Within r2SCAN, NbWB2 (Amm2) is found to have a cell volume (Z = 2) of 86.67 Å³.
Y4CoRhPd (P2/m) was studied in GAM, where its unit cell volume (14 atoms) equals 325.8 Å³.